Computed values

Task: estimate the PBEsol+DMFT result for YNi$_{2}$Ge$_{2}$ (I4/mmm, No. 139).
Answer: Sommerfeld parameter γ 8.945 mJ/(mol K²)

Q: What does r²SCAN+rVV10 give for AgInTe2 (I-42d)?
A: The constant-volume heat capacity at 50 K is 52.8 J/(mol K), the constant-volume heat capacity at 100 K is 81.2 J/(mol K), the constant-volume heat capacity at 200 K is 94.4 J/(mol K), the constant-volume heat capacity at 298 K is 97.2 J/(mol K), the constant-volume heat capacity at 600 K is 99.2 J/(mol K) and the constant-volume heat capacity at 1000 K is 99.6 J/(mol K).

Q: What does PBEsol+DMFT at 600 K with a fixed double counting, paramagnetic give for Pd2Si (P-62m)?
A: The charge gap of the paramagnetic DMFT solution is 0.0 eV, the DMFT quasiparticle mass enhancement m*/m$_{b}$ is 1.02, the DMFT electronic specific heat coefficient per formula unit is 1.3 mJ/(mol K²), the maximum DMFT instantaneous local moment √⟨m_z²⟩ is 0.73 μ_B and the maximum persistent local magnetic moment along one axis in the paramagnetic state (DMFT) is 0.00 μ_B.
As measured, it has a band gap of 0 eV (a metal, no gap) and a Sommerfeld coefficient of 1.659 mJ/(mol K²) (low-temperature specific heat).

Task: estimate the PBEsol+DMFT result for CaCoAs$_{2}$ (P4/nmm, No. 129) (at 6 GPa).
Answer: Sommerfeld parameter γ 9.064 mJ/(mol K²)

Q: What does PET-OMAD-S (machine-learned potential) give for TaMoW$_{2}$ (Fm$\bar{3}$m, No. 225)?
A: The lowest Γ-point phonon frequency excluding acoustic modes (imaginary reported as negative) is 161.5 cm⁻¹, the average linear CTE at room temperature is 5.141 ppm/K, the average Grüneisen parameter at room temperature is 1.634, the C$_{p}$ at room temperature is 95.24 J/(mol K) and the entropy at 298.15 K is 130.88 J/(mol K).

Q: What does DFT (PBEsol) give for Ti$_{2}$Sn (P6$_{3}$/mmc, No. 194)?
A: The entropy at 298.15 K is 95.25 J/(mol K).

Q: What does a learned potential, harmonic, on a structure that the potential relaxed and DFT didn't give for Na$_{8}$LiAl$_{3}$F$_{18}$ (P3, No. 143)?
A: The ω$_{upper}$/ω$_{lower}$ of the lowest phonon gap (MLIP, 1 if none) is 1.17, the zero-point energy from a machine-learned potential is 55.2 meV per atom and the S$_{vib}$ (298 K, MLIP) is 687 J/(mol K).

Task: estimate the DFT (r2SCAN) result for CaAl$_{12}$O$_{19}$ (P6$_{3}$mc, No. 186).
Answer: S$_{vib}$(50 K) 10 J/(mol K), S$_{vib}$(100 K) 58 J/(mol K), S$_{vib}$(200 K) 211 J/(mol K), S$_{vib}$(298 K) 387 J/(mol K), S$_{vib}$(600 K) 822 J/(mol K) and S$_{vib}$(1000 K) 1197 J/(mol K)
Experiment gives CaAl12O19 (hibonite, P63/mmc) a standard entropy of 388.91 J/(mol K) (298 K).

Task: estimate the DFT (r2SCAN) result for Hf$_{2}$ZrZn (P4/mmm, No. 123).
Answer: energy above the convex hull 55 meV per atom, cohesive energy per atom 5.08 eV/atom, density of states at the Fermi level 0.93 per eV per atom, bare Sommerfeld coefficient 8.80 mJ/(mol K²), D$_{calc}$ 10.43 g/cc and ΔH$_{f}$ (incl. SOC) -0.108 eV/atom

Q: What does DFT (r2SCAN) give for Ti5Ga2As2 (Cmce)?
A: The energy above the convex hull is 8 meV per atom, the cohesive energy per atom is 4.67 eV/atom, the density of states at the Fermi level is 0.61 per eV per atom, the bare Sommerfeld coefficient is 12.87 mJ/(mol K²) and the D$_{calc}$ is 5.96 g/cc.

Q: What does DFT (r2SCAN) give for Sr$_{2}$Pt$_{3}$Ga$_{5}$ (Ibam, No. 72)?
A: The energy above the convex hull is 0.0 meV per atom, the cohesive energy per atom is 4.34 eV/atom, the density of states at the Fermi level is 0.35 per eV per atom, the bare Sommerfeld coefficient is 8.2 mJ/(mol K²), the D$_{calc}$ is 9.37 g/cc and the ΔH$_{f}$ (incl. SOC) is -0.840 eV/atom.

Task: estimate the DFT (r2SCAN) result for MgPd$_{2}$PtO$_{6}$ (Cmmm, No. 65).
Answer: S$_{vib}$(50 K) 8 J/(mol K), S$_{vib}$(100 K) 37 J/(mol K), S$_{vib}$(200 K) 105 J/(mol K), S$_{vib}$(298 K) 169 J/(mol K), S$_{vib}$(600 K) 315 J/(mol K) and S$_{vib}$(1000 K) 436 J/(mol K)

Task: estimate the PBEsol+DMFT result for NiCuPTe$_{2}$ (Cmc2$_{1}$, No. 36) (on the lattice of PtCuPTe2).
Answer: Sommerfeld parameter γ 6.490 mJ/(mol K²)

Task: estimate the DFT (r2SCAN) result for CuAlTeS (I2$_{1}$2$_{1}$2$_{1}$, No. 24).
Answer: constant-volume heat capacity at 50 K 30.0 J/(mol K), constant-volume heat capacity at 100 K 57.2 J/(mol K), constant-volume heat capacity at 200 K 82.4 J/(mol K), constant-volume heat capacity at 298 K 90.8 J/(mol K), constant-volume heat capacity at 600 K 97.2 J/(mol K) and constant-volume heat capacity at 1000 K 98.8 J/(mol K)

Task: estimate the DFT (r2SCAN) result for La2Pd4InAl3 (P-4m2).
Answer: energy above the convex hull 43 meV per atom, cohesive energy per atom 4.60 eV/atom, density of states at the Fermi level 0.67 per eV per atom, bare Sommerfeld coefficient 15.7 mJ/(mol K²) and D$_{calc}$ 7.29 g/cc

Task: estimate the PBEsol+DMFT result for RuCoNi$_{2}$Al$_{4}$ (Amm2, No. 38).
Answer: Sommerfeld parameter γ 13.232 mJ/(mol K²)

Task: estimate the a learned potential, harmonic, on a structure that the potential relaxed and DFT didn't result for DyTiSbO6 (P312).
Answer: ω$_{upper}$/ω$_{lower}$ of the lowest phonon gap (MLIP, 1 if none) 1.06, zero-point energy from a machine-learned potential 71.1 meV per atom and S$_{vib}$ (298 K, MLIP) 164.7 J/(mol K)

Q: What does PBEsol+DMFT at 600 K with a fixed double counting give for MgTi$_{2}$CN$_{2}$ (P$\bar{3}$m1, No. 164)?
A: The magnetic-ion share of the DMFT DOS at the gap edge where that share is smaller (0 if gapless or if a wide band sets the gap) is 0.00 % and the electronic heat capacity coefficient by DMFT is 0.6 mJ/(mol K²).

Task: estimate the PBEsol+DMFT result for CoGe$_{2}$Al$_{6}$ (P$\bar{6}$2m, No. 189).
Answer: Sommerfeld parameter γ 4.428 mJ/(mol K²)

Task: estimate the PET-MAD, harmonic, at constant volume, on a structure that the potential relaxed and DFT didn't result for Mg$_{3}$SnP$_{2}$Se$_{2}$ (Pmc2$_{1}$, No. 26).
Answer: harmonic phonon heat capacity at 298 K calculated with a machine-learned potential 180.0 J/(mol K)

Task: estimate the DFT (r2SCAN) result for FeNi6Rh (P-6m2).
Answer: energy above the convex hull 31 meV per atom, cohesive energy per atom 4.79 eV/atom, density of states at the Fermi level 0.93 per eV per atom, bare Sommerfeld coefficient 17.60 mJ/(mol K²) and D$_{calc}$ 9.46 g/cc

Q: What does r²SCAN+rVV10 give for Nb$_{4}$SiTe$_{4}$ (Pbam, No. 55)?
A: The energy above the convex hull is 0.0 meV per atom, the cohesive energy per atom is 5.37 eV/atom, the density of states at the Fermi level is 0.13 per eV per atom, the bare Sommerfeld coefficient is 2.61 mJ/(mol K²), the D$_{calc}$ is 6.39 g/cc and the ΔH$_{f}$ (incl. SOC) is -0.706 eV/atom.

Q: What does DFT (r2SCAN) give for YNi2Sn (Fm-3m)?
A: The energy above the convex hull is 109 meV per atom, the cohesive energy per atom is 4.61 eV/atom, the density of states at the Fermi level is 0.70 per eV per atom, the bare Sommerfeld coefficient is 6.60 mJ/(mol K²), the D$_{calc}$ is 8.08 g/cc and the ΔH$_{f}$ (incl. SOC) is -0.433 eV/atom.

Q: What does DFT (r2SCAN) give for YZrNbN$_{3}$ (P2$_{1}$/m, No. 11)?
A: The energy above the convex hull is 42 meV per atom, the cohesive energy per atom is 6.82 eV/atom, the density of states at the Fermi level is 0.29 per eV per atom, the bare Sommerfeld coefficient is 4.14 mJ/(mol K²) and the D$_{calc}$ is 7.02 g/cc.

Q: What does DFT (r2SCAN) give for HgCrO4 (Cmcm)?
A: The constant-volume heat capacity at 50 K is 36.0 J/(mol K), the constant-volume heat capacity at 100 K is 63.6 J/(mol K), the constant-volume heat capacity at 200 K is 95.4 J/(mol K), the constant-volume heat capacity at 298 K is 113.4 J/(mol K), the constant-volume heat capacity at 600 K is 136.2 J/(mol K) and the constant-volume heat capacity at 1000 K is 144.0 J/(mol K).

Task: estimate the r²SCAN+rVV10 result for melt-quenched amorphous Hf$_{0.4}$La$_{0.36}$Zr$_{0.24}$O$_{1.21}$N$_{0.4}$ (remark: a learned potential made the glass).
Answer: vibrational entropy at room temperature 2.72 k_B per atom and zero-point energy 60.9 meV per atom

Task: estimate the DFT (r2SCAN) result for Sc$_{2}$Au$_{4}$Zn$_{3}$ (C2/m, No. 12).
Answer: energy above the convex hull 53 meV per atom, cohesive energy per atom 3.46 eV/atom, density of states at the Fermi level 0.45 per eV per atom, bare Sommerfeld coefficient 9.54 mJ/(mol K²), D$_{calc}$ 11.35 g/cc and ΔH$_{f}$ (incl. SOC) -0.567 eV/atom

Task: estimate the DFT (r2SCAN) result for ordered Hf$_{0.5}$Ti$_{0.5}$Pd (P2$_{1}$/m, No. 11).
Answer: energy above the convex hull 61 meV per atom, cohesive energy per atom 5.40 eV/atom, density of states at the Fermi level 0.82 per eV per atom, bare Sommerfeld coefficient 3.86 mJ/(mol K²), D$_{calc}$ 10.87 g/cc and ΔH$_{f}$ (incl. SOC) -0.594 eV/atom

Task: estimate the DFT (r2SCAN) result for Ca$_{4}$AuSn$_{3}$ (P4/mmm, No. 123).
Answer: energy above the convex hull 51 meV per atom, cohesive energy per atom 3.42 eV/atom, density of states at the Fermi level 0.38 per eV per atom, bare Sommerfeld coefficient 7.12 mJ/(mol K²), D$_{calc}$ 5.52 g/cc and ΔH$_{f}$ (incl. SOC) -0.728 eV/atom

Q: What does DFT (r2SCAN) give for CaGaSn (P3m1, No. 156)?
A: The energy above the convex hull is 66 meV per atom, the cohesive energy per atom is 3.26 eV/atom, the density of states at the Fermi level is 0.34 per eV per atom, the bare Sommerfeld coefficient is 2.37 mJ/(mol K²), the D$_{calc}$ is 4.85 g/cc and the ΔH$_{f}$ (incl. SOC) is -0.531 eV/atom.

Task: estimate the PBEsol+DMFT result for RuPt (P4/mmm, No. 123) (+4.5% shear strain between [100] and [001]).
Answer: Sommerfeld parameter γ 7.728 mJ/(mol K²)

Task: estimate the PBEsol+DMFT result for Ti$_{2}$CO(110) (I4$_{1}$/amd, No. 141) (7.5 Å film).
Answer: Sommerfeld parameter γ 5.172 mJ/(mol K²)